Computed values

CaNpO6Zr (P-31c, trigonal), neptunium-237 Mössbauer spectra by r2SCAN → isomer shift against NpAl2 (Np) -60 mm/s
Rb3Ag2NpBr9 (P-3m1), 237Np Mössbauer spectrum by r2SCAN → isomer shift against NpAl2 (Np) 2 mm/s
UNpMnFe (F-43m), 237Np Mössbauer spectrum by r2SCAN → isomer shift against NpAl2 (Np) -24 mm/s, quadrupole coupling (Np) 0.00 mm/s
K2NpPd2Se4 (C2/m, monoclinic), neptunium-237 Mössbauer spectra by r2SCAN+rVV10 → isomer shift against NpAl2 (Np) 5 mm/s
N6NpSc5 (C2/m, monoclinic), neptunium-237 Mössbauer spectra by r2SCAN → isomer shift against NpAl2 (Np) -18 mm/s
K2NpO12Ta3 (R-3m, rhombohedral), neptunium-237 Mössbauer spectra by r2SCAN → isomer shift against NpAl2 (Np) -83 mm/s, quadrupole coupling (Np) 0.81 mm/s, field gradient Vzz (Np) 0.41 ×10²¹ V/m², field gradient's asymmetry (Np) 0.00